First-principles data

r2SCAN+rVV10 gives trigonal ZrP2O6F2 [#164] a calculated Eg^dir of 4.80 eV.
DFT (r2SCAN) predicts that the (310) surface of Bi12TiO20 [I23] (ending in Bi (out of Bi2O3) over half a plane of O, 3 O, half a plane of O, O, BiO3 (out of Bi2O3) and Bi2O) has a specific surface energy of 0.54 J/m2.
DFT (r2SCAN) predicts that AcSBr [P4/nmm] has a volume of 32.1 Å^3/atom.
r2SCAN with HSE06 band edges gives a Ge-on-Cu antisite defect in orthorhombic Cu2GeS3 [#44] (growth conditions giving the lowest defect formation energy) (remark: further charges may be stable) a defect formation energy at mid-gap of 1.60 eV.